Computed values

| Formula | Space group | Functional | Result |
|---|---|---|---|
| YRh2IrGa4 | R-3m | DFT (r2SCAN) | mean net atomic charge of Y from Bader analysis 1.68 e; mean net atomic charge of Rh from Bader analysis -0.87 e; mean net atomic charge of Ir from Bader analysis -1.02 e; mean net atomic charge of Ga from Bader analysis 0.27 e |
| rhombohedral Ni15Co2Y2 | R-3m, #166 | DFT (r2SCAN) | mean net atomic charge of Y from Bader analysis 1.76 e; mean net atomic charge of Co from Bader analysis 0.15 e; mean net atomic charge of Ni from Bader analysis -0.25 e |
| monoclinic RhTl3Cl7 | Cm, #8 | r²SCAN+rVV10 | mean net atomic charge of Tl from Bader analysis 0.81 e; mean net atomic charge of Rh from Bader analysis 1.08 e; mean net atomic charge of Cl from Bader analysis -0.50 e |